Simulation summary

With r²SCAN+rVV10, we obtain for Sc2GeI2 (space group R-3m) a lattice thermal conductivity along the a axis at 300 K from the Boltzmann transport equation with r2SCAN of 8.07 W/(m·K), a r2SCAN lattice thermal conductivity κ_L in the b direction at 300 K from the phonon Boltzmann equation of 8.07 W/(m·K), a c-axis phonon thermal conductivity κ_ph at T = 300 K (Boltzmann transport equation, r²SCAN meta-GGA) of 0.89 W/(m·K), a MFP below which phonons contribute 50% of κ_lat at 300 K (r²SCAN, BTE) of 48.6 nm, an average lattice thermal conductivity κ_L at 300 K without isotope scattering (Boltzmann transport equation, r2SCAN) of 5.70 W/(m·K) and a fractional four-phonon contribution to the inverse lifetime of heat-carrying phonons at 300 K from Boltzmann transport theory at the r2SCAN level of 5.9 %.

With r²SCAN+rVV10, we obtain for Sn2Mg2AsP3 (space group C2) a lattice thermal conductivity along the a axis at 300 K from the Boltzmann transport equation with r2SCAN of 15.72 W/(m·K), a r2SCAN lattice thermal conductivity κ_L in the b direction at 300 K from the phonon Boltzmann equation of 12.76 W/(m·K), a c-axis phonon thermal conductivity κ_ph at T = 300 K (Boltzmann transport equation, r²SCAN meta-GGA) of 13.90 W/(m·K), a MFP below which phonons contribute 50% of κ_lat at 300 K (r²SCAN, BTE) of 214.9 nm, an average lattice thermal conductivity κ_L at 300 K without isotope scattering (Boltzmann transport equation, r2SCAN) of 14.78 W/(m·K) and a fractional four-phonon contribution to the inverse lifetime of heat-carrying phonons at 300 K from Boltzmann transport theory at the r2SCAN level of 8.0 %.

Calculations on rock salt zinc monoxide (space group Fm-3m) with DFT (r2SCAN) yield a lattice thermal conductivity along the a axis at 300 K from the Boltzmann transport equation with r2SCAN of 10.27 W/(m·K), a r2SCAN lattice thermal conductivity κ_L in the b direction at 300 K from the phonon Boltzmann equation of 10.27 W/(m·K), a c-axis phonon thermal conductivity κ_ph at T = 300 K (Boltzmann transport equation, r²SCAN meta-GGA) of 10.27 W/(m·K), a MFP below which phonons contribute 50% of κ_lat at 300 K (r²SCAN, BTE) of 30.4 nm, an average lattice thermal conductivity κ_L at 300 K without isotope scattering (Boltzmann transport equation, r2SCAN) of 10.41 W/(m·K) and a fractional four-phonon contribution to the inverse lifetime of heat-carrying phonons at 300 K from Boltzmann transport theory at the r2SCAN level of 19.0 %. As measured, ZnO (P63mc) has a thermal conductivity of 54 W/(m K) (single crystal, along c, 300 K). As measured, ZnO (wurtzite, P63mc) has a thermal conductivity of 60 W/(m K) (in the basal plane).

With DFT (r2SCAN), we obtain for Ta2LaSrO3N3 (space group P1) a lattice thermal conductivity along the a axis at 300 K from the Boltzmann transport equation with r2SCAN of 2.72 W/(m·K), a r2SCAN lattice thermal conductivity κ_L in the b direction at 300 K from the phonon Boltzmann equation of 2.78 W/(m·K), a c-axis phonon thermal conductivity κ_ph at T = 300 K (Boltzmann transport equation, r²SCAN meta-GGA) of 2.39 W/(m·K), a MFP below which phonons contribute 50% of κ_lat at 300 K (r²SCAN, BTE) of 3.5 nm, an average lattice thermal conductivity κ_L at 300 K without isotope scattering (Boltzmann transport equation, r2SCAN) of 2.63 W/(m·K) and a fractional four-phonon contribution to the inverse lifetime of heat-carrying phonons at 300 K from Boltzmann transport theory at the r2SCAN level of 13.7 %.